Computed values

NdPdAs (P63/mmc), (10-12) surface
functional: r2SCAN
adsorption energy of C by r2SCAN: 3.263 eV
adsorption energy of CH3 by r2SCAN: -0.03 eV
adsorption energy of C less that of CH3 by r2SCAN: 3.30 eV